Simulation summary

We ran DFT (r2SCAN) on V2Pd8Sb [C2/m] and found that its calculated band gap is 0.00 eV.